Calculated properties

Task: estimate the PBEsol+DMFT result for tetragonal Ni₈Sb(100) surface [I4/mmm, #139] (11.3 Å slab).
Answer: electronic specific heat coefficient 83.115 mJ/(mol K²)

Q: What does r2SCAN+rVV10 give for monoclinic Zn₃TeSe₂ [Cc, #9]?
A: The S_vib(50 K) is 31.8 J/(mol K), the S_vib(100 K) is 85.8 J/(mol K), the S_vib(200 K) is 169.2 J/(mol K), the S_vib(298 K) is 225.0 J/(mol K), the S_vib(600 K) is 327.0 J/(mol K) and the S_vib(1000 K) is 402.6 J/(mol K).

Task: estimate the r2SCAN+rVV10, harmonic result for orthorhombic Zn₂Au₄Y₃ [Amm2, #38].
Answer: upper limit of the r2SCAN phonon spectrum 177 cm-1, harmonic vibrational entropy at 298 K from r2SCAN 390.6 J/(mol K), most negative vibrational frequency with the r2SCAN meta-GGA (0 if all frequencies are real) 0 cm-1, RMS displacement of Zn along one axis at 0 K (r2SCAN+rVV10) 0.0479 Å, centroid of the Zn-projected phonon DOS calculated with r2SCAN 126 cm-1 and mean force constant of Zn (r2SCAN) 65 N/m

Q: What does DFT-r2SCAN give for trigonal Ga₂CdPt₂Li [P3̄m1, #164]?
A: The energy above hull (E_hull) is 10 meV atom⁻¹, the atomization energy per atom is 3.91 eV atom⁻¹, the electronic density of states at the Fermi level N(E_F) is 0.27 per eV per atom, the band value of the electronic specific heat coefficient is 3.90 mJ/(mol K²), the theoretical density is 11.44 g/cm^3 and the ΔH_f (incl. SOC) is -0.599 eV atom⁻¹.

Task: estimate the PBEsol+DMFT result for TiNb3Co7Cu [R3m].
Answer: electronic specific heat coefficient 53.40 mJ/(mol K²)

Task: estimate the DFT-r2SCAN result for monoclinic Zn₂Zr₄S [C2/m, #12].
Answer: energy above hull (E_hull) 33 meV atom⁻¹, atomization energy per atom 4.79 eV atom⁻¹, electronic density of states at the Fermi level N(E_F) 0.87 per eV per atom, band value of the electronic specific heat coefficient 14.42 mJ/(mol K²) and theoretical density 6.45 g/cm^3

Task: estimate the r2SCAN+rVV10 result for amorphous Al65Ti19La16 oxide (remark: a learned potential made the glass).
Answer: S_vib(300 K) 1.92 k_B per atom and ZPVE 81.8 meV atom⁻¹

Task: estimate the PBEsol+DMFT result for B2 GaCo [Pm3̄m, #221] (at 9 GPa).
Answer: electronic specific heat coefficient 3.376 mJ/(mol K²)